Formula  Space group  Method  Result
Sr2AgMg  Amm2  r2SCAN meta-GGA  conventional cell volume 284.3 Å³; number of atoms in the cell 8
TiAl2  I4_1/amd  DFT-LDA  unit cell volume (Z = 8) 362.4 Å³
Ti2Ga3  P4/m  GGA-PBEsol  unit-cell volume (Z = 2) 151.9 Å³; volume per atom 15.19 Å³
Hg2SSe  R3m  MACE-MPA-0 (machine-learned potential)  unit-cell volume (hexagonal axes) 348.8 Å³; number of formula units Z 3
fluorite-type PtGa2  Fm-3m  r2SCAN meta-GGA  unit cell volume 209.0 Å³; number of formula units Z 4; volume per atom 17.42 Å³
ScGaSi2O7  C2  SevenNet-l3i5 (machine-learned potential)  conventional cell volume (Z = 2) 245.8 Å³
NaLi2PH2  P21/m  r²SCAN+rVV10  volume of the conventional unit cell 157.0 Å³; number of atoms in the cell 12
Ta2NbC3  P-3m1  GGA-PBEsol  unit-cell volume (6 atoms) 65.88 Å³; volume per atom 10.98 Å³